First-principles data

Within r2SCAN, PaNiSrS3 (Cmcm, orthorhombic) is found to have a density-of-states mass of conduction electrons of 2.2 m_0, a CB effective density of states at 300 K of 8e+19 cm⁻³, an energy separation to the next conduction band of the same spin of 0.00 eV, an effective mass of a hole (m*h) of 1.6 m_0, a density-of-states mass md* for holes of 2.9 m_0 and a Nv at 300 K of 1.3e+20 cm⁻³.
CoRh3Sb4 (Pm) was studied in r2SCAN, where its volume per atom equals 19 Å³/atom.
Within HSE06, a neutral native Ca interstitial in Al4InPt3Ca2 (P-4m2, tetragonal) (vs. pure elements, 30 atoms/cell) (remark: doubtful: it includes the strain energy of another functional's geometry) is found to have an E_form of 2.5 eV.
L12 Ir3Nb was studied in r2SCAN (remark: without LO-TO splitting), where its ω_max(Γ) equals 171 cm-1.
ZnY (Cmcm, orthorhombic) was studied in r2SCAN, where its Y-4d N(EF) per eV per Y atom equals 1.23 and its Zn-3d N(EF) per eV per Zn atom equals 0.013.
Na3LiGa3Ge3O13H (R3c, rhombohedral) was studied in r2SCAN, where its self-trapping energy of the hole polaron equals 1.00 eV and its self-trapped hole level depth equals 2.13 eV.
Within PBEsol, InAuLaCa (F-43m, cubic) is found to have a softest optical mode frequency at q = 0 (negative if unstable) of 44.90 cm-1, a λe-ph of 0.963 and an electronic MFP λe (T = 300 K) of 3.077 nm.
Within r2SCAN+rVV10, SnLa2Se5 (Pbam, orthorhombic) is found to have a C44 of 46.6 GPa, a C55 of 39.8 GPa and a C66 of 25.4 GPa.
Within r2SCAN+U, UAg3Cl8 (C222, orthorhombic) is found to have a Bader volume averaged over Ag sites of 22.2 Å^3, a Bader volume averaged over U sites of 17.5 Å^3 and a Bader volume averaged over Cl sites of 31.7 Å^3.
Within strained cells' levels (r2SCAN, without spin-orbit coupling), AuK5I4 (I4/mmm, tetragonal) is found to have a deformation potential E_def of the valence band of 1.2 eV.
Within r2SCAN, GaY8P3Se4 (R-3m, rhombohedral) is found to have a L* (CIELAB colour) of 55, a CIELAB a* of 6, a b* of -10 and a CIELAB chroma C* of 12.
Within r2SCAN, NpBaRb2O5 (Immm, orthorhombic) is found to have an effective mass of electrons of 4.00 m_0.
Ba5Bi3O (I4/mcm) was studied in r2SCAN+rVV10, where its C11 equals 55.0 GPa, its C12 equals 11.9 GPa, its C13 equals 20.2 GPa, its C33 equals 45.0 GPa, its C44 equals 25.0 GPa and its C66 equals 19.6 GPa.
Within r2SCAN+U, TiMnSb2O8 (Cmmm, orthorhombic) is found to have a magnitude of the Mn spin magnetic moment with spin-orbit coupling of 4.19 Bohr magnetons.
Within r2SCAN+U, Fe5Mn3O12 (P1, triclinic) is found to have an E_hull of 35 meV atom⁻¹ and a density of 5.03 g/cm^3.
Co4Ir3 (R3m, rhombohedral) (+2% strain applied along the [1-100] axis) was studied in PBEsol, where its total magnetic moment per atom equals 1.0 Bohr magnetons per atom.